Simulation summary

Pd2I5Br (C2)
functional: r²SCAN+rVV10
total magnetic moment: 0.00 μB/formula unit

NaCuAl<sub>2</sub>Te<sub>4</sub> (Pmn2<sub>1</sub>, orthorhombic)
functional: r²SCAN+rVV10
total magnetic moment: 0.00 μB/formula unit

Zr<sub>2</sub>PdZn (P4/mmm, tetragonal)
functional: r2SCAN meta-GGA
total magnetic moment: 0.00 μB/formula unit

NaV<sub>6</sub>S<sub>8</sub> (P2, monoclinic)
functional: r2SCAN meta-GGA
total magnetic moment: 0.00 μB/formula unit

La<sub>4</sub>AsO<sub>2</sub> (P1, triclinic)
functional: r²SCAN+rVV10
remark: the magnetic order is undecided
total magnetic moment: 0.32 μB/formula unit

monoclinic CuPbGe₂O₆ (No. 14)
functional: r²SCAN+U
total magnetic moment: 0.00 μB/formula unit

wurtz-stannite Li<sub>2</sub>CdGeS<sub>4</sub>
functional: r²SCAN+rVV10
total magnetic moment: 0.00 μB/formula unit

Ba<sub>3</sub>CaMg (Cmcm, orthorhombic)
functional: r2SCAN meta-GGA
total magnetic moment: 0.00 μB/formula unit